Computed values

## monoclinic Bi<sub>3</sub>Br<sub>2</sub>Ca<sub>6</sub>I in C2/m, monoclinic
SevenNet-l3i5 (machine-learned potential) results
unit cell volume: 819.7 Å³
number of formula units Z: 2

## ErHfZnSi2 in Pmmn
DFT-r2SCAN results
unit cell volume: 177.7 Å³
number of atoms in the cell: 10
volume per atom: 17.77 Å³

## orthorhombic ordered Cd<sub>0.25</sub>Mg<sub>0.25</sub>Zn<sub>0.5</sub>Te in Pmm2, orthorhombic
PBE+D3(BJ) results
unit cell volume: 252.2 Å³
number of atoms in the cell: 8

## tetragonal CaInLa<sub>2</sub>N in P4/mmm, tetragonal
DFT-r2SCAN results
unit cell volume: 130.8 Å³
number of formula units Z: 1

## wurtzite InN in P63mc
TPSS results
unit cell volume: 64.04 Å³
number of atoms in the cell: 4
volume per atom: 16.01 Å³

## K2NiF4-type Ca<sub>2</sub>GeO<sub>4</sub>
DFT-r2SCAN results
unit cell volume: 164.0 Å³
number of atoms in the cell: 14

## Mg2Zn4In3GaO12 in Pm
MACE-MPA-0+D3(BJ) (machine-learned potential) results
unit cell volume: 277.4 Å³
number of atoms in the cell: 22
volume per atom: 12.61 Å³

## Zr3CrO in Cmcm
DFT (LDA) results
unit cell volume: 309.7 Å³
number of atoms in the cell: 20

## monoclinic AmK<sub>3</sub>O<sub>6</sub>Sr<sub>2</sub> in C2/m, monoclinic
DFT-r2SCAN results
unit cell volume: 417.4 Å³
number of atoms in the cell: 24

## trigonal Co<sub>2</sub>Fe<sub>7</sub> in P-3m1, trigonal
DFT-r2SCAN results
unit cell volume: 103.1 Å³
number of formula units Z: 1

## monoclinic Mo<sub>2</sub>S<sub>5</sub>Se<sub>3</sub>W<sub>2</sub> in Cm, monoclinic
DFT (LDA) results
unit cell volume: 432.9 Å³
number of formula units Z: 2
volume per atom: 18.04 Å³

## tetragonal HgMgS<sub>2</sub> in I-42d, tetragonal
MACE-MPA-0 (machine-learned potential) results
unit cell volume: 400.9 Å³
number of formula units Z: 4

## cubic LuPtRuY in F-43m, cubic
DFT-r2SCAN results
unit cell volume: 312.3 Å³
number of formula units Z: 4

## orthorhombic O<sub>6</sub>Sb<sub>2</sub>Te in Aea2, orthorhombic
DFT-PBEsol results
unit cell volume: 486.1 Å³
number of formula units Z: 4

## tetragonal H<sub>2</sub>O<sub>4</sub>PRb in I-42d, tetragonal
MACE-MPA-0 (machine-learned potential) results
unit cell volume (32 atoms): 434.2 Å³

## triclinic Bi<sub>7</sub>ILa<sub>8</sub>O<sub>32</sub> in P1, triclinic
DFT-r2SCAN results
unit cell volume: 718.6 Å³
number of formula units Z: 1
volume per atom: 14.97 Å³